## BaZrSnO5 (P4/nmm)
r²SCAN results
cell volume (Z = 2): 415.2 Å³

## V7W2Mo2 (C2/m)
PBEsol results
volume of the unit cell (Z = 2): 304.2 Å³
volume per atom: 13.83 Å³

## Fe5Pt (Cmmm)
r²SCAN results
conventional cell volume (Z = 2): 150.1 Å³

## Mg2Ni3N (R-3m)
PBEsol results
volume of the conventional unit cell (hexagonal axes): 204.9 Å³
number of atoms in the cell: 18
volume per atom: 11.39 Å³

## Mg4Sc5Ti3S16 (R-3m)
r²SCAN results
cell volume V (hexagonal axes, 84 atoms): 1765 Å³
volume per atom: 21.01 Å³

## Pt5Ag3 (R-3m)
MS0 results
unit cell volume (hexagonal axes): 366.8 Å³
number of atoms in the cell: 24
volume per atom: 15.28 Å³

## FePbO3 (R-3)
rev-vdW-DF2 results
unit cell volume (hexagonal axes): 437.8 Å³
number of atoms in the cell: 30

## LuBi3O6 (R-3)
r²SCAN results
unit-cell volume (hexagonal axes): 1010 Å³
number of atoms in the cell: 60
volume per atom: 16.83 Å³

## Mg4TeS3 (Cm)
SCAN+rVV10 results
cell volume V: 396.1 Å³
number of formula units Z: 2

## Ba2LiAuAs2 (P-6m2)
HISS+SOC results
unit-cell volume: 161.9 Å³
number of formula units Z: 1

## RbAgGeF6 (P3m1)
LDA results
remark: doubtful: it relaxed to a cell whose proportions differ from the given one's by over 8%
unit cell volume: 117.2 Å³
number of atoms in the cell: 9

## RuMoN2 (P-3m1)
PBE results
volume of the unit cell (4 atoms): 39.85 Å³

## AlB3N2Sb2 (P3m1)
r2SCAN+rVV10 results
unit cell volume: 116.6 Å³
number of formula units Z: 1

## MgCd5Ir4Ag2 (I4/mmm)
HSE06 results
volume of the unit cell: 407.7 Å³
number of formula units Z: 2

## MoReS3Se (P3m1)
r2SCAN+D3(BJ) results
unit cell volume (Z = 1): 109.0 Å³
volume per atom: 18.17 Å³

## Sb2Se2Te (R-3m)
rev-vdW-DF2 results
volume of the unit cell (hexagonal axes): 431.6 Å³
number of atoms in the cell: 15
volume per atom: 28.78 Å³